Simulation summary

* VAg2TlCl6 (P1, #1): r²SCAN+U+rVV10 calculated band gap 0.9 eV
* UCe2Rb2S6 (C2/m, #12): hybrid DFT (HSE06) calculated band gap 2.7 eV
* Sn3AlAg2Ca2 (Cm, #8), P = 0.5 GPa: DFT (r2SCAN) calculated band gap 0.0 eV
* ZrAlBr7 (Pc, #7): hybrid DFT (HSE06) calculated band gap 4.2 eV
* Bi2CaTe4 (R-3m, #166): hybrid DFT (HSE06) calculated band gap 1.2 eV
* CuGdO2 (P6_3/mmc, #194), -1% equibiaxial strain in (0001): hybrid DFT (HSE06) calculated band gap 3.9 eV
* Pu2C3-type Y2C3, uniaxially strained by -1% along [110]: DFT (r2SCAN) calculated band gap 0.0 eV [measured: unstrained Y2C3 (Pu2C3 type, I-43d): band gap 0 eV (a metal, no gap)]
* PuYO4 (P4/mmm, #123): r²SCAN+U calculated band gap 0.7 eV
* Nb2MoSe4S2 (R3m): hybrid DFT (HSE06) calculated band gap 0.3 eV
* Cs3SrMg2Cl9 (P-3m1): hybrid DFT (HSE06) calculated band gap 6.4 eV
* MgCu2Si4O12 (P-1, #2): hybrid DFT (HSE06) calculated band gap 2.6 eV
* Pb3GeBr8 (R-3m, #166): hybrid DFT (HSE06) calculated band gap 2.7 eV